According to r2SCAN meta-GGA, Ba3GeO5 (No. 215) has a largest longitudinal e of 1.09 C/m², a largest longitudinal d of 17.0 pC/N, a largest shear d of 29.5 pC/N, a size of hydrostatic d of 0.0 pC/N, a largest longitudinal g of 101 mV m/N and a largest thickness coupling k2 of 6.6 %.
According to r²SCAN with HSE06 band edges, F on O's site in CaAs2O6 (P-31m) (remark: further charges may be stable) has a zero phonon line (hole capture at charge -1) of 4.47 eV, a relaxation energy (hole capture at charge -1) of 1.48 eV, a mean phonon energy (hole capture at charge -1) of 61 meV, a lower bound on the Huang Rhys factor (hole capture at charge -1) of 24.4, a classical barrier to nonradiative capture (hole capture at charge -1) of 1.51 eV and an emission peak if radiative (hole capture at charge -1) of 2.99 eV.
At the r²SCAN+rVV10 with HSE06 band edges level, I4/mmm Na2HgO2(001) on I-43d Sc4C3(100) shows a valence offset (film less substrate) of -0.942 eV and a conduction offset (film less substrate) of 0.880 eV.
At the r2SCAN meta-GGA level, BaLa3Ag4 (P4/mmm) (remark: metallic, and in good metals electrons carry most of the heat) shows a bulk over shear modulus of 2.72, a longitudinal sound speed of 3.12 km/s, a transverse sound speed of 1.55 km/s, a mean sound speed of 1.74 km/s, a Debye temperature of 168 K and a minimum lattice thermal conductivity of 0.37 W/(m K).
According to DFT (PBEsol), Al3P2Bi (No. 115) has a volume of 23.7 Å³/atom.
At the DFT (PBEsol) level, CaZnOTe (No. 186) (remark: without LO-TO splitting) shows a highest zone-center phonon of 573 cm-1.
At the r²SCAN+rVV10 shifted to the HSE06 gap level, TlInSnCl6 (No. 149) shows a refractive index at 589 nm (across c) of 1.99 and a refractive index at 589 nm (along c) of 1.95.
According to r2SCAN meta-GGA, the (110) surface of Sc4Ru3Ga (Im-3m) (remark: on the Sc2RuGa side of (110), next to Ru and Sc) has an energy of CH4's fragments side by side in r2SCAN of -1.45 eV.
According to r2SCAN meta-GGA, CaAu6In (No. 200) has a formation energy of -0.32 eV/atom.
According to HSE06 hybrid DFT, Tl2RhS3 (No. 11) has a calculated band gap with spin-orbit coupling of 0.00 eV.
According to r²SCAN+rVV10, amorphous Si0.89Al0.11O1.076N0.579 (remark: a learned potential made the glass) has an electronic dielectric constant of 2.83 and a static dielectric constant of 5.73.
At the r2SCAN meta-GGA level, Sc2SnGe (No. 11) shows a unscreened plasma energy of free electrons of 3.60 eV, a least unscreened plasma energy over polarisations of 2.04 eV, a lowest plasmon of 15.09 eV, a sunlight absorbed by an opaque piece of 51 %, a daylight through a 10 nm film of 29 % and a width of hyperbolic range of 0.00 eV.
At the DFT (PBEsol) level, YFe4Al8 (No. 139) shows an electron phonon coupling lambda (carriers by spin, minority) of 0.41 and a transport electron phonon coupling (carriers by spin, minority) of 0.35.
At the HSE06 + SOC level, hole transport in alpha-NaFeO2-type SrHfN2 (No. 166) shows a Seebeck coefficient at 600 K (doping 1e+18 per cm³) of 538 μV/K, a Seebeck coefficient at 600 K (doping 1e+19 per cm³) of 344 μV/K, a Seebeck coefficient at 600 K (doping 1e+20 per cm³) of 181 μV/K and a Seebeck coefficient at 600 K (doping 1e+21 per cm³) of 88 μV/K.
According to r2SCAN meta-GGA, K3Eu(AsO4)2 (P21/m) has an energy above hull of 0.0 meV/atom, a cohesive energy of 4.47 eV/atom and a density of 4.18 g/cm³.
At the r2SCAN meta-GGA level, half-Heusler HfNiSn shows a rms displacement along one axis at 0 K (Hf) of 0.029 Å, a rms displacement along one axis at 0 K (Ni) of 0.038 Å and a rms displacement along one axis at 0 K (Sn) of 0.032 Å.
At the r2SCAN meta-GGA level, MnFe3 (No. 187) shows an interband ε2 (0.5 eV) of 40, an interband ε2 (0.75 eV) of 25, an interband ε2 (1 eV) of 18, an interband ε2 (1.25 eV) of 16, an interband ε2 (1.5 eV) of 16 and an interband ε2 (2 eV) of 19.
At the HSE06 hybrid DFT level, La on Zr's site next to Sc on Hf's site in HfZrO4 (Pc) (an ordered alloy) (remark: the host may rearrange around La_Zr–Sc_Hf(+2); the host may rearrange around La_Zr(+2); the host may rearrange around Sc_Hf(+1)) shows a binding energy (positive if they attract) (Fermi level at the host's own trapped hole's level) of 0.92 eV.
According to r²SCAN+rVV10, AlTeBr (No. 12) has an energy above hull of 17 meV/atom, a cohesive energy of 3.43 eV/atom, a density of 3.91 g/cm³ and a formation energy with spin-orbit coupling of -0.845 eV/atom.
At the r2SCAN meta-GGA level, TiV4Cr (No. 11) shows a mean Bader basin volume (Ti) of 11.4 Å³, a mean Bader basin volume (V) of 14.4 Å³ and a mean Bader basin volume (Cr) of 16.4 Å³.
According to r2SCAN meta-GGA, Pt3AlSi5 (C2/c) has a bulk modulus of 169 GPa.
According to r2SCAN meta-GGA, MnIr3Al2 (No. 164) has a states at Fermi level with spin-orbit coupling of 0.24 per eV per atom and a cohesive energy with spin-orbit coupling of 5.77 eV/atom.
At the r2SCAN meta-GGA level, Pd2ZrIn (No. 194) shows a states at the Fermi level per eV per atom of its element (Pd 4d) of 0.18, a states at the Fermi level per eV per atom of its element (Zr 4d) of 1.11, a states at the Fermi level per eV per atom of its element (In 5s) of 0.027 and a states at the Fermi level per eV per atom of its element (In 5p) of 0.64.
At the optB86b-vdW level, vanadium on the Ti site (site 1 of 4) in Ti4ZnAl11 (No. 99) (25% V substitution) shows a density of states within about 0.4 eV of the Fermi level of 0.407 states/eV per atom.
According to r2SCAN meta-GGA, TiTa3Fe4 (P4/mmm) has an interband ε2 (3 eV) of 21 and an interband ε2 (5 eV) of 14.
According to a test of r²SCAN+U's magnetic order (no splitting calculated), GdMo16O44 (P1) (remark: not an altermagnet) has a mean altermagnetic splitting in HSE06 of 0.000 eV.
According to r²SCAN+rVV10, the Gd2BiO2(103)/Mg2V2O7(001) interface (remark: this method failed a lab check: work of separation) has a work of separation of 1.10 J/m².
According to r2SCAN meta-GGA, AgPdIO6 (No. 163) has a distance to the next valence band of 0.00 eV.
According to r2SCAN meta-GGA, LaC2IO6 (No. 15) has a vibrational free energy (50 K) of 96 meV/atom, a vibrational free energy (100 K) of 93 meV/atom, a vibrational free energy (200 K) of 82 meV/atom, a vibrational free energy (298 K) of 63 meV/atom, a vibrational free energy (600 K) of -25 meV/atom and a vibrational free energy (1000 K) of -191 meV/atom.
According to HSE06 hybrid DFT, the (001) Ca2LaSbO6 surface (No. 14) (8.2 Å thick film) has a mean distance to the nearest neighbour of 2.066 Å, a distance between the film's outermost nuclei of 7.541 Å and a shortest distance between two atoms of 1.897 Å.
According to r2SCAN meta-GGA, V3WAl2C2 (P3m1) has a density of 7.06 g/cm³, an energy above competing phases of 45 meV/atom, a cohesive energy of 6.01 eV/atom and a states at Fermi level of 0.53 per eV per atom.
At the a photodiode's simulation (drift-diffusion, with HSE06's gap and AMSET on r²SCAN's bands) level, In2Ga2AsP3 (No. 5) (wavelength: 670, thickness: 2000, diameter: 20, bias: 3, gap: HSE06, bands: semilocal) shows a photodiode bandwidth of 34.45 GHz, a quantum efficiency at 670 nm of 99 %, a bandwidth-efficiency product of 34.10 GHz and a saturation current density of 4691.3 A/cm².